DFT results

r2SCAN+rVV10 gives monoclinic Nb2O5(111)/rhombohedral BaNiF6(10-10) an ideal work of separation (W_sep) of 0.636 J m-2, a shortest nearest-neighbour distance across the interface of 2.25 Å and an interfacial dipole energy of 0.232 eV.